Calculated properties

compound  space group  functional  result
MgMn4P2  Cmmm  r²SCAN  Mn 3d PDOS at EF (states/eV/Mn atom) 0.38; P 3p PDOS at EF (states/eV/P atom) 0.047
Ag6Al2Zn3  R-3m  r²SCAN  Ag 4d PDOS at EF (states/eV/Ag atom) 0.048; Zn 3d PDOS at EF (states/eV/Zn atom) 0.005; Al 3p PDOS at EF (states/eV/Al atom) 0.41
SiTi3  I4/mmm  r²SCAN  Ti 3d PDOS at EF (states/eV/Ti atom) 0.84; Si 3p PDOS at EF (states/eV/Si atom) 0.17
Ca2Ge3Pd2  Cmcm  r²SCAN  Ca 3d PDOS at EF (states/eV/Ca atom) 0.24; Pd 4d PDOS at EF (states/eV/Pd atom) 0.20; Ge 4s PDOS at EF (states/eV/Ge atom) 0.021; Ge 4p PDOS at EF (states/eV/Ge atom) 0.34
AsLa4PtTe2  P2/m  r2SCAN+rVV10  Te 5p PDOS at EF (states/eV/Te atom) 0.084
Al2GaZn  P4/mmm  r²SCAN  Zn 3d PDOS at EF (states/eV/Zn atom) 0.016; Ga 4s PDOS at EF (states/eV/Ga atom) 0.093; Ga 4p PDOS at EF (states/eV/Ga atom) 0.23; Al 3p PDOS at EF (states/eV/Al atom) 0.24
Fe3Ni4Al  I4/mmm  r²SCAN  Fe 3d PDOS at EF (states/eV/Fe atom) 0.55; Ni 3d PDOS at EF (states/eV/Ni atom) 0.31; Al 3p PDOS at EF (states/eV/Al atom) 0.23
MgZrIrPt  F-43m  r²SCAN  Zr 4d PDOS at EF (states/eV/Zr atom) 0.48; Ir 5d PDOS at EF (states/eV/Ir atom) 0.50; Pt 5d PDOS at EF (states/eV/Pt atom) 0.37
Ba3IrZn2  Pnma  r²SCAN  Ba 5d PDOS at EF (states/eV/Ba atom) 0.92; Ir 5d PDOS at EF (states/eV/Ir atom) 0.42; Zn 3d PDOS at EF (states/eV/Zn atom) 0.008
V2Co4Ni3  C2/m  r²SCAN  V 3d PDOS at EF (states/eV/V atom) 0.88; Co 3d PDOS at EF (states/eV/Co atom) 1.02; Ni 3d PDOS at EF (states/eV/Ni atom) 0.70
Y4Zn  C2/m  r²SCAN  Y 4d PDOS at EF (states/eV/Y atom) 0.83; Zn 3d PDOS at EF (states/eV/Zn atom) 0.015
Ca3Rh  Cmcm  r2SCAN+rVV10  Ca 3d PDOS at EF (states/eV/Ca atom) 0.42; Rh 4d PDOS at EF (states/eV/Rh atom) 0.28
hexagonal Sc3In  P63/mmc  r²SCAN  Sc 3d PDOS at EF (states/eV/Sc atom) 0.91; In 5s PDOS at EF (states/eV/In atom) 0.007; In 5p PDOS at EF (states/eV/In atom) 0.13
AuPtV6  Pm-3  r²SCAN  V 3d PDOS at EF (states/eV/V atom) 0.96; Pt 5d PDOS at EF (states/eV/Pt atom) 0.26; Au 5d PDOS at EF (states/eV/Au atom) 0.20
Cu2SiZn  R3m  r²SCAN  Cu 3d PDOS at EF (states/eV/Cu atom) 0.073; Zn 3d PDOS at EF (states/eV/Zn atom) 0.006; Si 3p PDOS at EF (states/eV/Si atom) 0.21
Cu2GaLa  P63/mmc  r²SCAN  La 5d PDOS at EF (states/eV/La atom) 1.46; La 4f PDOS at EF (states/eV/La atom) 0.11; Cu 3d PDOS at EF (states/eV/Cu atom) 0.15; Ga 4s PDOS at EF (states/eV/Ga atom) 0.026; Ga 4p PDOS at EF (states/eV/Ga atom) 0.77
YSb3  Pmm2  r2SCAN+rVV10  Y 4d PDOS at EF (states/eV/Y atom) 0.024; Sb 5s PDOS at EF (states/eV/Sb atom) 0.006; Sb 5p PDOS at EF (states/eV/Sb atom) 0.049
B3GeNi10  Fm-3m  r²SCAN  Ni 3d PDOS at EF (states/eV/Ni atom) 0.38; Ge 4s PDOS at EF (states/eV/Ge atom) 0.030; Ge 4p PDOS at EF (states/eV/Ge atom) 0.18; B 2p PDOS at EF (states/eV/B atom) 0.085
Ca2RuO4  Cmce  r²SCAN  Ca 3d PDOS at EF (states/eV/Ca atom) 0.020; Ru 4d PDOS at EF (states/eV/Ru atom) 0.85; O 2p PDOS at EF (states/eV/O atom) 0.084
AgPd7Sb2  I4/mmm  r²SCAN  Pd 4d PDOS at EF (states/eV/Pd atom) 0.23; Ag 4d PDOS at EF (states/eV/Ag atom) 0.10; Sb 5s PDOS at EF (states/eV/Sb atom) 0.062; Sb 5p PDOS at EF (states/eV/Sb atom) 0.43
InIr8  I4/mmm  r²SCAN  Ir 5d PDOS at EF (states/eV/Ir atom) 1.18; In 5s PDOS at EF (states/eV/In atom) 0.020; In 5p PDOS at EF (states/eV/In atom) 0.066
Mn2Fe7  P-3m1  r²SCAN  Mn 3d PDOS at EF (states/eV/Mn atom) 0.60; Fe 3d PDOS at EF (states/eV/Fe atom) 0.69
Hf5TiIn6  Immm  r²SCAN  Hf 5d PDOS at EF (states/eV/Hf atom) 0.85; Ti 3d PDOS at EF (states/eV/Ti atom) 1.22; In 5s PDOS at EF (states/eV/In atom) 0.019; In 5p PDOS at EF (states/eV/In atom) 0.18
BCrFe  Pnma  r²SCAN  Cr 3d PDOS at EF (states/eV/Cr atom) 0.80; Fe 3d PDOS at EF (states/eV/Fe atom) 0.48; B 2p PDOS at EF (states/eV/B atom) 0.051